Computed values

Crystal & Symmetry & Case & lab value & Theory & Remark & VBM depth below vacuum [eV] \\
\hline
Hf3TiS8 & R-3m & sheet, 3 layers & - & HSEsol+SOC & - & 6.73 \\
Y2CuO4 & Cmce & (111) surface, ending in O over 2 Cu, from the bulk band edges & - & HSE06 hybrid DFT & - & 6.21 \\
(001) Ruddlesden–Popper Ba3Sn2O7 surface & - & top layer O, then Ba, from the bulk band edges & - & HSE06 hybrid DFT & - & 4.76 \\
(310) cubic PbTiO3 surface & - & top layer half a layer of O, then PbTiO, from the bulk band edges & PbTiO3 (P4mm): surface ionisation energy = 6.9 eV (valence band maximum relative to vacuum) & HSE06 hybrid DFT & - & 6.09 \\
(100) tetragonal perovskite TiSnO3 surface & P4mm, tetragonal & top layer TiO2, then SnO, from the bulk band edges & - & HSE06 hybrid DFT & - & 4.46 \\
Nd2HgO4 (neodymium mercury oxide) & C2/m, monoclinic & (001) slab, top layer O, then Hg, from the bulk band edges & - & r2SCAN meta-GGA & 4f levels left out & 6.30 \\
(11-2) beta-OsP4 surface & - & top layer 2 P, then 3 P, from the bulk band edges & - & r2SCAN meta-GGA & - & 5.75 \\
(010) NaPSe3 surface & C2/m, monoclinic & t_film = 7.7 Å & - & r2SCAN meta-GGA & - & 4.67 \\
MnHfO3 & R-3 & (10-17) surface, ending in O over Mn, O and HfO, from the bulk band edges & - & HSE06 hybrid DFT & - & 6.47 \\
(101) LaSiAs2P surface & P2_1, monoclinic & - & - & r2SCAN meta-GGA & - & 4.53 \\
(110) Zr3O3N2 surface & Cmcm, orthorhombic & - & - & r2SCAN meta-GGA & - & 5.55 \\
BaMgSe2 & Pnma & (102) surface & - & r2SCAN+rVV10 & - & 4.14 \\